Computed values

r2SCAN run on AgSnO(PO4) [C2/c], excess electron self-trapped as a small polaron (remark: no self-trapped carrier was found) finished: energy gain of the trapped state over the delocalized state = 0.00 eV
r2SCAN run on RbGaCr2O8 [C2/m], excess electron self-trapped as a small polaron finished: energy gain of the trapped state over the delocalized state = 0.55 eV, E_c − E_t = 1.34 eV, structural distortion energy ΔE_dist = 0.79 eV
r2SCAN run on BaAl2O(BO3)2 [R32], self-trapped electron finished: energy gain of the trapped state over the delocalized state = 0.16 eV, E_c − E_t = 2.51 eV, structural distortion energy ΔE_dist = 2.35 eV
r2SCAN run on TlCd(NO2)3 [R3], excess electron self-trapped as a small polaron finished: energy gain of the trapped state over the delocalized state = 1.03 eV, E_c − E_t = 2.25 eV, structural distortion energy ΔE_dist = 1.22 eV, hopping barrier = 0.37 eV
r2SCAN run on SrLaGa3O7 [Cmm2], excess electron self-trapped as a small polaron finished: energy gain of the trapped state over the delocalized state = 0.11 eV, E_c − E_t = 2.02 eV, structural distortion energy ΔE_dist = 1.91 eV
r2SCAN run on La2Ag2O2TeSe [P4mm], excess electron self-trapped as a small polaron (remark: no self-trapped carrier was found) finished: energy gain of the trapped state over the delocalized state = 0.00 eV
r2SCAN run on Zr5Ti7O24 [Pc], self-trapped electron finished: energy gain of the trapped state over the delocalized state = 0.54 eV, E_c − E_t = 1.31 eV, structural distortion energy ΔE_dist = 0.77 eV, hopping barrier = 0.24 eV
r2SCAN run on half-Heusler YPdBi, hole trapped by its own lattice distortion (remark: no self-trapped carrier was found) finished: energy gain of the trapped state over the delocalized state = 0.00 eV